formula & space group & system & method & work function Φ [eV] \\
\hline
cubic Hf$_3$Si & No. 221 & (111) surface, top layer Hf$_3$Si, then Hf$_3$Si & r2SCAN & 4.08 \\